We ran r2SCAN+rVV10 on SrMgBiF (space group P4/nmm) and found that its vibrational free energy at 50 K is 28 meV atom⁻¹, its vibrational free energy at 100 K is 23 meV atom⁻¹, its vibrational free energy at 200 K is 1 meV atom⁻¹, its vibrational free energy at 298 K is -31 meV atom⁻¹, its vibrational free energy at 600 K is -175 meV atom⁻¹ and its vibrational free energy at 1000 K is -425 meV atom⁻¹. When TlHf2C MAX phase is calculated with the Boltzmann equation for a metal (r2SCAN, scaled by Ziman's formula, with PBEsol's spin-orbit correction), the electrical resistivity due to phonon scattering at 77 K in the Ziman approximation, using r2SCAN with any correction for spin-orbit interaction is 2.10 μΩ-cm.